Computed values

PtRu (P4/mmm) / r²SCAN+rVV10 / cell volume 28.56 Å³ / number of formula units Z 1 / volume per atom 14.28 Å³